According to HSE06, Pb2CdS3 (space group Immm) has a formation energy of -0.58 eV per atom.
At the r²SCAN level, orthorhombic Nb14WPt (space group Cmmm, orthorhombic) shows a formation energy of -0.12 eV per atom.
At the GAM level, monoclinic ordered In0.2Ga0.8As0.8Sb0.2 (space group Cm, monoclinic) (remark: doubtful: it includes the strain energy of another functional's geometry) shows a formation energy of -0.19 eV per atom.
According to r2SCAN+U, monoclinic EuFe4Cm3O12 (space group Pm, monoclinic) has a formation energy of -2.67 eV per atom.
According to r²SCAN, triclinic CrTi2VO5N (space group P1, triclinic) has a formation energy of -2.63 eV per atom.
According to r2SCAN+rVV10, monoclinic TlCdCl2F (space group P21/m, monoclinic) has a formation energy of -1.65 eV per atom.
According to OFR2, rhombohedral Sc6CoO12 (space group R-3, rhombohedral) (remark: doubtful: it includes the strain energy of another functional's geometry) has a formation energy of -2.98 eV per atom.
At the r²SCAN level, hexagonal ZrPdGa (space group P-6m2, hexagonal) shows a formation energy of -0.75 eV per atom.